{"compound": "TaTc2Si", "space_group": "Fm-3m", "method": "r2SCAN meta-GGA", "volume of the unit cell (Z = 4) [Å³]": 231.2}
{"compound": "C6Al2Cl10N2Te4", "space_group": "P-1", "method": "PET-MAD-S 1.6+D3(BJ) (machine-learned potential)", "unit cell volume (24 atoms) [Å³]": 598.3}
{"compound": "MgSnI4", "space_group": "P21/m", "method": "r2SCAN meta-GGA", "conventional cell volume [Å³]": 478.7, "number of atoms in the cell": 12}
{"compound": "spinel Sc2ZnS4", "method": "SCAN", "conventional cell volume [Å³]": 1147, "number of formula units Z": 8}
{"compound": "tetragonal Hf3Si2", "space_group": "P4/mbm, no. 127", "method": "r2SCAN+D3", "unit cell volume [Å³]": 176.8, "number of formula units Z": 2, "volume per atom [Å³]": 17.68}
{"compound": "tetragonal NbVO5", "space_group": "P4/nmm, no. 129", "method": "BEEF-vdW", "unit cell volume [Å³]": 211.6, "number of formula units Z": 2}
{"compound": "sapphire (aluminum oxide)", "method": "DFT (PBEsol)", "unit-cell volume (hexagonal axes) [Å³]": 256.9, "number of atoms in the cell": 30}
{"compound": "Ca2Al2Se3Te2", "space_group": "P-3m1", "method": "vdW-DF", "cell volume V [Å³]": 280.0, "number of formula units Z": 1, "volume per atom [Å³]": 31.11}